First-principles data

Compound	Space group	Method	Remark	Result
Rh4Pd6CdSi5	Pm	r2SCAN meta-GGA	-	total spin moment per formula unit 0.00 μB
LaCeCu2Si2	P-3m1	optB86b-vdW+U	another spin order may be lower	net moment 0.87 μB/formula unit
rhombohedral Cs2GeTe3O12	R-3m, no. 166	r2SCAN meta-GGA	-	magnetic moment 0.00 μB/formula unit
orthorhombic Ag2SiSeS2	Imm2, no. 44	r²SCAN+rVV10	-	total magnetic moment 0.00 μB/formula unit
Sc2Mn4SiGeC2	Amm2	v2-sregTM	another spin order may be lower	total spin moment 5.80 μB per formula unit
trigonal MoSe2	P31m, no. 157	r²SCAN+rVV10	-	M_tot 0.00 μB per formula unit
monoclinic Cr3Se4	C2/m, no. 12	DFT (PBEsol)	-	magnetic moment per formula unit 9.50 μB
cubic AgPt7B	F-43m, no. 216	r2SCAN meta-GGA	-	net moment 0.00 μB/formula unit
trigonal Eu2H3Br	P-3m1, no. 164	HSEsol	-	M_tot 14.00 μB per formula unit
tetragonal CuUSb2	P4/nmm, no. 129	HISS	another spin order may be lower	magnetic moment 2.24 μB per formula unit
monoclinic BeAc2O4	P21/c, no. 14	r2SCAN meta-GGA	-	net magnetic moment 0.00 μB per formula unit
trigonal NiPtCo	P3m1, no. 156	DFT-LDA	another spin order may be lower	magnetic moment per formula unit 2.67 μB
Ba2RuH6	Fm-3m	r2SCAN meta-GGA	-	total magnetic moment per formula unit 0.00 μB
hexagonal BaGaBO3F2	P63/m, no. 176	r2SCAN meta-GGA	-	total spin moment 0.00 μB/formula unit
BaCrS3	P63/mmc	HSE06 hybrid DFT	other calculations of this phase find no net moment	magnetic moment 2.02 μB per formula unit
tetragonal Mn2YGeSi	I4mm, no. 107	r2SCAN meta-GGA	other calculations of this phase find no net moment	magnetic moment per formula unit 4.34 μB
CsCl-type CoTi	-	DFT-LDA	-	total spin moment 0.00 μB per formula unit
tetragonal MnNiCs2Cl6	P4/mmm, no. 123	r²SCAN+U+rVV10	-	magnetic moment per formula unit 0.00 μB
cubic CuLiO2	Fd-3m, no. 227	HSE06 hybrid DFT	-	M_tot 2.0 μB per formula unit
cubic MnNaKH6	F-43m, no. 216	N12-SX	another spin order may be lower	net moment per formula unit 3.00 μB
orthorhombic Ni4Pt4CoFe3	Pmm2, no. 25	DFT (PBEsol)	another spin order may be lower	magnetic moment per formula unit 14.45 μB
orthorhombic Pt5PdFeMn	Amm2, no. 38	DFT (PBE)	another spin order may be lower	net moment per formula unit 8.69 μB
hexagonal Ag3Mn2La	P6/mmm, no. 191	r2SCAN meta-GGA	another spin order may be lower	total spin moment per formula unit 7.79 μB
zincblende AlP	F-43m, no. 216	r2SCAN meta-GGA	-	net magnetic moment 0.00 μB/formula unit